r2SCAN+rVV10 shifted to the HSE06 gap gives RaAg2SnS4 (I222) a n(0) of 2.41, an electronic contribution to the dielectric constant of 5.83, a n at 589 nm of 2.58, a birefringence in the long-wavelength limit of 0.129, a refractive-index anisotropy at 589 nm of 0.148 and an optical absorption edge at 1 μm⁻¹ (direct transitions only) of 2.89 eV.
r2SCAN+rVV10 shifted to the HSE06 gap predicts that EuHgBr2 (R-3m) has a n(0) of 1.87, an electronic contribution to the dielectric constant of 3.49, a n at 589 nm of 1.93, a birefringence in the long-wavelength limit of 0.056, a refractive-index anisotropy at 589 nm of 0.084 and a V-number of 15.
r2SCAN+U shifted to the HSE06 gap gives BaNiCo2Cl8 (P-3, trigonal) a n(0) of 1.83, an electronic contribution to the dielectric constant of 3.36, a n at 589 nm of 1.87, a birefringence in the long-wavelength limit of 0.001, a refractive-index anisotropy at 589 nm of 0.001 and a V-number of 30.
r2SCAN shifted to the HSE06 gap predicts that Mg2In3CrS8 (R-3m, rhombohedral) has a n(0) of 2.43, an electronic contribution to the dielectric constant of 5.89, a n at 589 nm of 2.58, a birefringence in the long-wavelength limit of 0.046, a refractive-index anisotropy at 589 nm of 0.060 and an optical absorption edge at 1 μm⁻¹ (direct transitions only) of 2.91 eV.
r2SCAN shifted to the HSE06 gap gives Ca3Mn3N5 (P-1, triclinic) a n(0) of 3.31, an electronic contribution to the dielectric constant of 11.0, a n at 589 nm of 2.82, a birefringence in the long-wavelength limit of 0.504, a refractive-index anisotropy at 589 nm of 1.664 and an optical absorption edge at 1 μm⁻¹ (direct transitions only) of 1.35 eV.
r2SCAN+rVV10 shifted to the HSE06 gap predicts that MgCdBr4 (R-3m, rhombohedral) has a n(0) of 1.92, an electronic contribution to the dielectric constant of 3.68, a n at 589 nm of 1.96, a birefringence in the long-wavelength limit of 0.022, a refractive-index anisotropy at 589 nm of 0.024 and a V-number of 30.
r2SCAN+rVV10 shifted to the HSE06 gap gives C24H26N6O4 (P-1, triclinic) a n(0) of 1.76, an electronic contribution to the dielectric constant of 3.11, a n at 589 nm of 1.81, a birefringence in the long-wavelength limit of 0.148, a refractive-index anisotropy at 589 nm of 0.152 and a V-number of 23.
r2SCAN+U shifted to the HSE06 gap gives Mg30ZnVO32 (P4/mmm) a n(0) of 1.72, an electronic contribution to the dielectric constant of 2.95, a n at 589 nm of 1.74, a birefringence in the long-wavelength limit of 0.002, a refractive-index anisotropy at 589 nm of 0.003 and a V-number of 61.
r2SCAN+rVV10 shifted to the HSE06 gap predicts that Na3Ca2TaSe6 (C2/m, monoclinic) has a n(0) of 2.61, an electronic contribution to the dielectric constant of 6.84, a n at 589 nm of 3.55, a birefringence in the long-wavelength limit of 0.113, a refractive-index anisotropy at 589 nm of 0.296 and an optical absorption edge at 1 μm⁻¹ (direct transitions only) of 2.04 eV.
r2SCAN shifted to the HSE06 gap predicts that MgS (R3m) has a n(0) of 1.97, an electronic contribution to the dielectric constant of 3.87, a n at 589 nm of 2.02, a birefringence in the long-wavelength limit of 0.009, a refractive-index anisotropy at 589 nm of 0.011 and a V-number of 25. In experiments on MgS (halite structure, Fm-3m), the refractive index is 2.27 (at 589 nm). In experiments on MgS (rock salt, Fm-3m), the electronic permittivity is 5.1.
r2SCAN+rVV10 shifted to the HSE06 gap gives C2H7NaO4S2 (Pna2_1, orthorhombic) a n(0) of 1.60, an electronic contribution to the dielectric constant of 2.55, a n at 589 nm of 1.61, a birefringence in the long-wavelength limit of 0.026, a refractive-index anisotropy at 589 nm of 0.028 and a V-number of 51.
r2SCAN+rVV10 shifted to the HSE06 gap gives C12H10Cl2HgN2O4 (P-1, triclinic) a n(0) of 1.82, an electronic contribution to the dielectric constant of 3.32, a n at 589 nm of 1.87, a birefringence in the long-wavelength limit of 0.361, a refractive-index anisotropy at 589 nm of 0.403 and a V-number of 22.
r2SCAN+rVV10 shifted to the HSE06 gap gives K3PmDy2Se6 (C2/m, monoclinic) a n(0) of 2.29, an electronic contribution to the dielectric constant of 5.22, a n at 589 nm of 2.43, a birefringence in the long-wavelength limit of 0.131, a refractive-index anisotropy at 589 nm of 0.181 and a V-number of 11.
r2SCAN+rVV10 shifted to the HSE06 gap predicts that Cs2Se2 (Pbam, orthorhombic) has a n(0) of 2.07, an electronic contribution to the dielectric constant of 4.30, a n at 589 nm of 2.20, a birefringence in the long-wavelength limit of 0.231, a refractive-index anisotropy at 589 nm of 0.327 and an optical absorption edge at 1 μm⁻¹ (direct transitions only) of 2.66 eV.
r2SCAN+rVV10 shifted to the HSE06 gap gives C8H6AgNO2 (P21/c) a n(0) of 1.91, an electronic contribution to the dielectric constant of 3.65, a n at 589 nm of 1.99, a birefringence in the long-wavelength limit of 0.512, a refractive-index anisotropy at 589 nm of 0.609 and a V-number of 16.
r2SCAN+rVV10 shifted to the HSE06 gap predicts that CdZnTe2 (I-42d, tetragonal) has a n(0) of 2.71, an electronic contribution to the dielectric constant of 7.36, a n at 589 nm of 3.07, a birefringence in the long-wavelength limit of 0.019, a refractive-index anisotropy at 589 nm of 0.029 and an optical absorption edge at 1 μm⁻¹ (direct transitions only) of 1.93 eV.
r2SCAN+U shifted to the HSE06 gap predicts that NaUVO5 (C2/c, monoclinic) has a n(0) of 2.11, an electronic contribution to the dielectric constant of 4.47, a n at 589 nm of 2.42, a birefringence in the long-wavelength limit of 0.133, a refractive-index anisotropy at 589 nm of 0.326 and an optical absorption edge at 1 μm⁻¹ (direct transitions only) of 2.26 eV.
r2SCAN+rVV10 shifted to the HSE06 gap gives Sr4P2O (Cmce, orthorhombic) a n(0) of 2.50, an electronic contribution to the dielectric constant of 6.24, a n at 589 nm of 2.93, a birefringence in the long-wavelength limit of 0.100, a refractive-index anisotropy at 589 nm of 0.382 and an optical absorption edge at 1 μm⁻¹ (direct transitions only) of 2.08 eV.
r2SCAN+rVV10 shifted to the HSE06 gap predicts that thorium nitride bromide (P4/nmm, tetragonal) has a n(0) of 2.36, an electronic contribution to the dielectric constant of 5.59, a n at 589 nm of 2.44, a birefringence in the long-wavelength limit of 0.068, a refractive-index anisotropy at 589 nm of 0.071 and a V-number of 24.
r2SCAN+U shifted to the HSE06 gap gives paramontroseite VO2 (Pnma) a n(0) of 2.42, an electronic contribution to the dielectric constant of 5.84, a n at 589 nm of 2.58, a birefringence in the long-wavelength limit of 0.430, a refractive-index anisotropy at 589 nm of 0.528 and an optical absorption edge at 1 μm⁻¹ (direct transitions only) of 2.71 eV. Experiment gives VO2 (P21/c) a refractive index of 2.51 (at 630 nm) and an electronic permittivity of 9.7.
r2SCAN+rVV10 shifted to the HSE06 gap gives Ag3CuS2 (R-3m) a n(0) of 2.38, an electronic contribution to the dielectric constant of 5.65, a n at 589 nm of 2.54, a birefringence in the long-wavelength limit of 0.027, a refractive-index anisotropy at 589 nm of 0.057 and an optical absorption edge at 1 μm⁻¹ (direct transitions only) of 2.96 eV.
r2SCAN+rVV10 shifted to the HSE06 gap gives RbErS2 (R-3m, rhombohedral) a n(0) of 2.14, an electronic contribution to the dielectric constant of 4.59, a n at 589 nm of 2.23, a birefringence in the long-wavelength limit of 0.078, a refractive-index anisotropy at 589 nm of 0.098 and a V-number of 17.
r2SCAN+U shifted to the HSE06 gap gives Mn3TeO8 (P1, triclinic) a n(0) of 2.38, an electronic contribution to the dielectric constant of 5.68, a n at 589 nm of 2.60, a birefringence in the long-wavelength limit of 0.233, a refractive-index anisotropy at 589 nm of 0.300 and an optical absorption edge at 1 μm⁻¹ (direct transitions only) of 2.38 eV.
r2SCAN+rVV10 shifted to the HSE06 gap predicts that RbCaZnBr5 (C2/c, monoclinic) has a n(0) of 1.74, an electronic contribution to the dielectric constant of 3.02, a n at 589 nm of 1.77, a birefringence in the long-wavelength limit of 0.023, a refractive-index anisotropy at 589 nm of 0.025 and a V-number of 33.